Simulation summary

According to DFT-r2SCAN, rhombohedral Sc2(SO4)3 [#167] has a total magnetic moment of 0.00 μB/formula unit.
According to DFT-HSE06, half-Heusler MnIrSn (remark: other calculations of this phase find no net moment) has a net moment of 4.21 μB/formula unit.